DFT results

Br2CsH4N (space group #141) was studied in r2SCAN meta-GGA, where its absolute value of the nuclear quadrupole coupling constant of nitrogen equals 0.155 MHz, its highest-frequency N NQR line equals 0.116 MHz, its hydrogen electric field gradient (Vzz) equals 3.13 ×10²¹ V/m², its asymmetry parameter η of the H EFG tensor equals 0.03, its absolute value of the nuclear quadrupole coupling constant of hydrogen equals 0.217 MHz and its highest-frequency H NQR line equals 0.164 MHz.
Within r2SCAN meta-GGA, Cu2O7S2 (space group #15) is found to have an absolute value of the nuclear quadrupole coupling constant of sulfur of 11.4 MHz and a highest-frequency S NQR line of 5.88 MHz.
CaLa2PtSr (space group #123) was studied in r2SCAN meta-GGA, where its absolute value of the nuclear quadrupole coupling constant of calcium equals 6.12 MHz, its highest-frequency Ca NQR line equals 1.31 MHz, its lanthanum electric field gradient (Vzz) equals -8.51 ×10²¹ V/m², its absolute value of the nuclear quadrupole coupling constant of lanthanum equals 42.4 MHz and its highest-frequency La NQR line equals 9.00 MHz.
Within r2SCAN+rVV10, AsBiNa2Se4 (space group #10) is found to have an absolute value of the nuclear quadrupole coupling constant of arsenic of 8.12 MHz and a highest-frequency As NQR line of 4.06 MHz.
Within r2SCAN meta-GGA, CoGa2RuY (space group #119) is found to have an absolute value of the nuclear quadrupole coupling constant of gallium of 22.1 MHz and a highest-frequency Ga NQR line of 12.6 MHz.
Ga8RuZr2 (space group #123) was studied in r2SCAN meta-GGA, where its absolute value of the nuclear quadrupole coupling constant of ruthenium equals 20.5 MHz and its highest-frequency Ru NQR line equals 6.16 MHz.
Within r2SCAN meta-GGA, AlLa2Pd3Zn4 (space group #115) is found to have an absolute value of the nuclear quadrupole coupling constant of aluminum of 5.34 MHz and a highest-frequency Al NQR line of 1.60 MHz.
Within r2SCAN meta-GGA, BaCu2Ge (space group Pmmn) is found to have an absolute value of the nuclear quadrupole coupling constant of copper of 42.7 MHz, a highest-frequency Cu NQR line of 21.4 MHz, a germanium electric field gradient (Vzz) of 1.94 ×10²¹ V/m², an asymmetry parameter η of the Ge EFG tensor of 0.16, an absolute value of the nuclear quadrupole coupling constant of germanium of 9.20 MHz and a highest-frequency Ge NQR line of 1.53 MHz.
Within r2SCAN meta-GGA, BaCa2Mg (space group #99) is found to have an absolute value of the nuclear quadrupole coupling constant of magnesium of 0.566 MHz and a highest-frequency Mg NQR line of 0.170 MHz.
C15H11CrNO3 (space group P-1) was studied in r2SCAN+rVV10, where its absolute value of the nuclear quadrupole coupling constant of chromium equals 12.5 MHz and its highest-frequency Cr NQR line equals 6.26 MHz.
Within r2SCAN meta-GGA, BiKO12P4 (space group #14) is found to have an absolute value of the nuclear quadrupole coupling constant of bismuth of 134 MHz and a highest-frequency Bi NQR line of 21.6 MHz.
Within r2SCAN meta-GGA, BaCu2Zn (space group #166) is found to have an absolute value of the nuclear quadrupole coupling constant of copper of 36.5 MHz, a highest-frequency Cu NQR line of 18.3 MHz, a zinc electric field gradient (Vzz) of 8.65 ×10²¹ V/m², an asymmetry parameter η of the Zn EFG tensor of 0.00, an absolute value of the nuclear quadrupole coupling constant of zinc of 25.5 MHz and a highest-frequency Zn NQR line of 7.65 MHz.